1. Cr2Te2BrI [Pmm2, orthorhombic]: rVV10 cell volume V (6 atoms) 171.8 Å³
2. Ca3Si4P6 [P21/m, monoclinic]: r2SCAN unit-cell volume 547.6 Å³, number of atoms in the cell 26
3. Al2NiRu [P4/mmm, tetragonal]: RPBE unit-cell volume 52.68 Å³, number of atoms in the cell 4, volume per atom 13.17 Å³
4. Rh3W [P63/mmc, hexagonal]: HSE06 cell volume V 110.6 Å³, number of atoms in the cell 8